[PET-MAD, harmonic, at constant volume, on a structure that the potential relaxed and DFT didn't] Al2 O6 Sn1 Zn1 (space group Cm): harmonic heat capacity at 298 K by a learned potential = 177 J/(mol K)